First-principles data

[r2SCAN] Cs2Mg4Sb2Si in I4/mmm: unit cell volume (Z = 2) = 558.4 Å³